compound  space group  case  functional  result
Sr3P3O10Cl  Pnma, no. 62  -  r2SCAN  mean Bader charge (Sr) 1.70 e; mean Bader charge (P) 3.86 e; mean Bader charge (O) -1.59 e; mean Bader charge (Cl) -0.81 e
V3C2N  Immm, no. 71  +0.5% biaxial strain in the (001) plane  MS-PBEl  calculated band gap 0.00 eV
tetragonal double perovskite Sr2GaSbO6  -  hole carriers  HSE06 + spin-orbit coupling  highest power factor over relaxation time (300 K) 31 ×10¹⁰ W/(m K² s); highest power factor over relaxation time (600 K) 56 ×10¹⁰ W/(m K² s); highest power factor over relaxation time (900 K) 66 ×10¹⁰ W/(m K² s)
AuCd-type MoIr  -  -2% biaxial strain in the (001) plane  PBEsol  longest distance from Ir to its first shell of neighbours 2.799 Å; strain normal to the (001) plane 1.307 %